Calculated properties

With r2SCAN+rVV10 shifted to the HSE06 gap, we obtain for MoTe2 (P-6m2) a calculated energy difference ΔE (absorption onset minus band gap) of 0.15 eV, a photon energy at which the direct absorption coefficient reaches 10 μm⁻¹ of 1.59 eV, an absorption coefficient at 589 nm from direct transitions of 27 per μm and an ideal solar cell efficiency for a 0.5 μm thick absorber with direct absorption only of 28.3 %.

With r2SCAN shifted to the HSE06 gap, we obtain for BiHg2Na3O6 (C2/m, monoclinic) a calculated energy difference ΔE (absorption onset minus band gap) of 0.60 eV, a photon energy at which the direct absorption coefficient reaches 10 μm⁻¹ of 3.05 eV, an absorption coefficient at 589 nm from direct transitions of 1.2 per μm and an ideal solar cell efficiency for a 0.5 μm thick absorber with direct absorption only of 16.6 %.